Computed values

| formula | space group | method | result |
|---|---|---|---|
| CsKLiH3 | P21/m | r2SCAN+SOC | spin-orbit-induced spin splitting in the valence band 0.00 meV; spin-splitting parameter α of the valence band 0.00 eV Å; conduction-band spin splitting Δc 0.00 meV; spin-splitting strength α in the conduction band 0.00 eV Å |
| monoclinic CsAgTc2O8 | C2/m | r2SCAN+SOC | spin-orbit-induced spin splitting in the valence band 0.00 meV; spin-splitting parameter α of the valence band 0.00 eV Å; conduction-band spin splitting Δc 0.00 meV; spin-splitting strength α in the conduction band 0.00 eV Å |
| Fr2HgTe2 | C2/m | r2SCAN+SOC | spin-orbit-induced spin splitting in the valence band 0.00 meV; spin-splitting parameter α of the valence band 0.00 eV Å; conduction-band spin splitting Δc 0.00 meV; spin-splitting strength α in the conduction band 0.00 eV Å |
| cubic Rb4U3SnS12 | Im-3m | r2SCAN+SOC | spin-orbit-induced spin splitting in the valence band 0.00 meV; spin-splitting parameter α of the valence band 0.00 eV Å; conduction-band spin splitting Δc 0.00 meV; spin-splitting strength α in the conduction band 0.00 eV Å |
| orthorhombic ScAsS3 | Pnma | r2SCAN+SOC | spin-orbit-induced spin splitting in the valence band 0.00 meV; spin-splitting parameter α of the valence band 0.00 eV Å; conduction-band spin splitting Δc 0.00 meV; spin-splitting strength α in the conduction band 0.00 eV Å |
| C5H10F2N2 | C2/c | r2SCAN+SOC | spin-orbit-induced spin splitting in the valence band 0.00 meV; spin-splitting parameter α of the valence band 0.00 eV Å; conduction-band spin splitting Δc 0.00 meV; spin-splitting strength α in the conduction band 0.00 eV Å |
| triclinic C7H5LaO7S | P-1 | r2SCAN+SOC | spin-orbit-induced spin splitting in the valence band 0.00 meV; spin-splitting parameter α of the valence band 0.00 eV Å; conduction-band spin splitting Δc 0.00 meV; spin-splitting strength α in the conduction band 0.00 eV Å |
| NaYTeS | R3m | r2SCAN+SOC | spin-orbit-induced spin splitting in the valence band 0.00 meV; conduction-band spin splitting Δc 0.00 meV; spin-splitting strength α in the conduction band 0.08 eV Å |
| monoclinic Na2Sc2TiSe6 | C2/m | r2SCAN+SOC | spin-orbit-induced spin splitting in the valence band 0.00 meV; spin-splitting parameter α of the valence band 0.00 eV Å; conduction-band spin splitting Δc 0.00 meV; spin-splitting strength α in the conduction band 0.00 eV Å |
| orthorhombic Tl(acac) | Iba2 | r2SCAN+SOC | spin-orbit-induced spin splitting in the valence band 1 meV; conduction-band spin splitting Δc 8 meV; spin-splitting strength α in the conduction band 0.08 eV Å |
| tetragonal Cu2HgCl4 | P-42m | r2SCAN+SOC | spin-orbit-induced spin splitting in the valence band 0.00 meV; spin-splitting parameter α of the valence band 0.12 eV Å; conduction-band spin splitting Δc 0.00 meV; spin-splitting strength α in the conduction band 0.15 eV Å |
| orthorhombic CsLi2As | Pmmn | r2SCAN+SOC | spin-orbit-induced spin splitting in the valence band 0.00 meV; spin-splitting parameter α of the valence band 0.00 eV Å; conduction-band spin splitting Δc 0.00 meV; spin-splitting strength α in the conduction band 0.00 eV Å |
| trigonal CeGaSbO6 | P-31c | r2SCAN+SOC | spin-orbit-induced spin splitting in the valence band 0.00 meV; spin-splitting parameter α of the valence band 0.00 eV Å; conduction-band spin splitting Δc 0.00 meV; spin-splitting strength α in the conduction band 0.00 eV Å |
| monoclinic C15H12S8 | P21/c | r2SCAN+SOC | spin-orbit-induced spin splitting in the valence band 0.00 meV; spin-splitting parameter α of the valence band 0.00 eV Å; conduction-band spin splitting Δc 0.00 meV; spin-splitting strength α in the conduction band 0.00 eV Å |
| monoclinic Mg3(BO3)(OH)2F | Pm | r2SCAN+SOC | spin-orbit-induced spin splitting in the valence band 0.00 meV; conduction-band spin splitting Δc 0.00 meV |
| monoclinic YAgSnS3 | C2/m | r2SCAN+SOC | spin-orbit-induced spin splitting in the valence band 0.00 meV; spin-splitting parameter α of the valence band 0.00 eV Å; conduction-band spin splitting Δc 0.00 meV; spin-splitting strength α in the conduction band 0.00 eV Å |
| monoclinic Rb2SrCeTe4 | P2/m | r2SCAN+SOC | spin-orbit-induced spin splitting in the valence band 0.00 meV; spin-splitting parameter α of the valence band 0.00 eV Å; conduction-band spin splitting Δc 0.00 meV; spin-splitting strength α in the conduction band 0.00 eV Å |
| tetragonal Cs2CaP4O12 | I-4 | r2SCAN+SOC | spin-orbit-induced spin splitting in the valence band 5 meV; conduction-band spin splitting Δc 0.00 meV |
| trigonal Ba3Hf2TiO9 | P-3m1 | r2SCAN+SOC | spin-orbit-induced spin splitting in the valence band 0.00 meV; spin-splitting parameter α of the valence band 0.00 eV Å; conduction-band spin-orbit splitting ΔSO 0.089 eV; conduction-band spin splitting Δc 0.00 meV; spin-splitting strength α in the conduction band 0.00 eV Å |
| orthorhombic C7H6N2O2S | Pna21 | r2SCAN+SOC | spin-orbit-induced spin splitting in the valence band 0.00 meV; conduction-band spin splitting Δc 0.00 meV |
| rock-salt CsCl | Fm-3m | r2SCAN+SOC | spin-orbit-induced spin splitting in the valence band 0.00 meV; spin-splitting parameter α of the valence band 0.00 eV Å; conduction-band spin splitting Δc 0.00 meV; spin-splitting strength α in the conduction band 0.00 eV Å |
| orthorhombic Cu3VSe2S2 | Cmm2 | r2SCAN+SOC | spin-orbit-induced spin splitting in the valence band 0.00 meV; spin-splitting parameter α of the valence band 0.11 eV Å; conduction-band spin splitting Δc 0.00 meV |
| BaCdGa4O8 | Imm2 | r2SCAN+SOC | spin-orbit-induced spin splitting in the valence band 2 meV; conduction-band spin splitting Δc 0.00 meV |